Simulation summary

1. MgV2O6 [Amm2], (100) slab, terminated by half a plane of VO over 2 O: DFT-r2SCAN filled surface-state level above E_v 0.19 eV, azimuthally averaged tensile surface stress 0.5 N/m
2. C16H16CuN2S4 [P21/c]: r2SCAN+rVV10 ΔE_f 0.0 eV per atom
3. Mo3W3Sn2 [R-3]: DFT-PBEsol elastic tensor component C33 371.7 GPa, elastic tensor component C44 134.4 GPa, ν_H 0.298, speed of sound (longitudinal, polycrystalline) 5.414 km/s, transverse acoustic velocity v_T in polycrystalline form 2.902 km/s, Θ_D (elastic) 380.1 K
4. CaCu3Ir4O12 [Im-3], point defect V_O^{0}, O-rich: DFT-r2SCAN energy of formation 3.2 eV
5. TiZn7 [R-3m]: DFT-r2SCAN per-atom electron population of the occupied Ti(3d) states 3.6, occupied Ti 3d band centre relative to E_F -1.76 eV, per-atom electron population of the occupied Zn(3d) states 10, occupied Zn 3d band centre relative to E_F -8.05 eV
6. triclinic WO3 [P-1], holes: r2SCAN + spin-orbit coupling maximum PF/τ at 300 K 20 ×10¹⁰ W/(m K² s), maximum PF/τ at 600 K 48 ×10¹⁰ W/(m K² s), maximum PF/τ at 900 K 63 ×10¹⁰ W/(m K² s)
7. 6H-SiC [P63mc], +1.5% shear strain between [1-100] and [11-20]: DFT-PBEsol m_e* 0.47 mₑ; vs lab value: unstrained SiC (6H, P63mc): electron mass 0.69 m_e
8. FeSn0.5Zr1.5 [I4/mcm], random alloy: DFT-r2SCAN (remark: The cell didn't keep the structure that is given, since it was strained by 8%, so its values are those of a distorted form) ΔE_f -0.1 eV per atom
9. SrPdRuGe2 [I-4m2]: MACE-MPA-0 (machine-learned potential) modulus of rigidity (Hill average) 37.81 GPa, modulus of elasticity (Hill average) 96.66 GPa, elastic tensor component C11 130.6 GPa, elastic tensor component C12 45.18 GPa, elastic tensor component C13 55.08 GPa, elastic tensor component C33 89.55 GPa
10. Cd2UO5 [C2/c], mobile holes (h⁺): r2SCAN + spin-orbit coupling maximum PF/τ at 300 K 8.7 ×10¹⁰ W/(m K² s), maximum PF/τ at 600 K 10 ×10¹⁰ W/(m K² s), maximum PF/τ at 900 K 11 ×10¹⁰ W/(m K² s)
11. Li2CoCl4 [P2/m]: r2SCAN+U and HSE06 highest polar LO phonon frequency 364 cm-1
12. Na2BaBiH [P4/mmm]: r2SCAN+rVV10 shifted to the HSE06 gap ordinary index n_o at 589 nm (E ⊥ c) 3.59, refractive index n_c at 589 nm 3.74